hexagonal BN(0001)/cubic ZnSe(110) stack / r²SCAN+rVV10 / work of separation: 0.242 J m-2 / closest atomic contact across the interface: 3.41 angstrom / interface dipole Δ: -0.173 eV
Fm-3m Ag(111) on R-3c LaAlO3(11-20) / r²SCAN+rVV10 (remark: this method failed a lab check: work of separation) / work of separation: 0.802 J m-2
cubic AuZn(110)/tetragonal AlInP₂(112) [zincblende (110)] stack / r²SCAN+rVV10 (remark: this method failed a lab check: work of separation) / work of separation: 1.52 J m-2
Mo(110) on Ti-terminated TiB₂(0001) (aluminium diboride type) / r²SCAN+rVV10 / work of separation: 5.71 J m-2 / work of adhesion (limited to the metal's work of cohesion): 5.71 J m-2 / equilibrium contact angle: 46 deg / interfacial spacing d: 2.32 angstrom
rhombohedral ZnSnO₃(11-20)/tetragonal CuInS₂(110) stack / r²SCAN+rVV10 / work of separation: 1.11 J m-2 / closest atomic contact across the interface: 2.00 angstrom / interface dipole Δ: 0.678 eV
Pt(001) on CaWO₄(001) (scheelite type) / r²SCAN+rVV10 (remark: this method failed a lab check: a work of adhesion's change between two substrates) / work of separation: 0.78 J m-2 / work of adhesion (limited to the metal's work of cohesion): 0.78 J m-2 / equilibrium contact angle: 133 deg
Pnma GeS(100) on P21/c La2Si2O7(001) / r²SCAN+rVV10 / work of separation: 0.60 J m-2 / closest atomic contact across the interface: 1.96 angstrom / interface dipole Δ: 1.39 eV
orthorhombic CaTiO₃(100)/cubic Li₂Se(110) stack / r²SCAN+rVV10 / work of separation: 0.627 J m-2 / closest atomic contact across the interface: 1.89 angstrom / interface dipole Δ: -0.475 eV
Pmn21 Cu2HgSiS4(010) on Fm-3m GeTe(111) / r²SCAN+rVV10 / work of separation: 0.362 J m-2 / closest atomic contact across the interface: 2.41 angstrom / interface dipole Δ: 0.231 eV
Ni(111) on Sr-terminated SrZrO₃(101) (orthorhombic perovskite type) / r²SCAN+rVV10 (remark: this method failed a lab check: a work of adhesion's change between two substrates) / work of separation: 1.37 J m-2 / work of adhesion (limited to the metal's work of cohesion): 1.37 J m-2 / equilibrium contact angle: 116 deg
cubic CoSi₂(111)/orthorhombic IrSi(010) stack / r²SCAN+rVV10 / work of separation: 3.39 J m-2 / closest atomic contact across the interface: 2.26 angstrom / contact potential difference Φ(CoSi₂) − Φ(IrSi): 0.170 eV
cubic PbS(100)/orthorhombic CaSO₄(010) stack / r²SCAN+rVV10 / work of separation: 0.251 J m-2 / closest atomic contact across the interface: 2.91 angstrom / interface dipole Δ: 0.0429 eV